KCuZrS3 (Cmcm)
functional: r²SCAN
mean on-site interatomic force constant (IFC) for K: 29 N/m
mean on-site interatomic force constant (IFC) for Cu: 82 N/m
mean on-site interatomic force constant (IFC) for Zr: 145 N/m
mean on-site interatomic force constant (IFC) for S: 124 N/m